HISS predicts that AlSnGe2C3N (#6) has a maximum zone-centre vibrational frequency of the computational cell of 845.3 cm⁻¹ and an alloy formation enthalpy from the Pm parent compounds AlSn3C3N and AlGe3C3N of 53.14 meV per atom. PBEsol gives MgVO2 (C2/m) (-1% uniaxial strain along [100]) a maximum zone-centre vibrational frequency of the computational cell of 571.2 cm⁻¹, a highest spin moment of any atom of 2.134 μB, a strain energy per atom of 0.821 meV per atom and a uniaxial stress σ (positive in tension) of -2.571 GPa. SevenNet-0 (machine-learned potential) gives ordered Ti4FeZn0.5Cd0.5 (#139) (remark: doubtful: it relaxed to a cell whose proportions differ from the given one's by over 8%) a maximum zone-centre vibrational frequency of the computational cell of 256.8 cm⁻¹ and an alloy formation enthalpy from the P4/mmm parent compounds Ti4FeZn and Ti4FeCd of 9.264 meV per atom.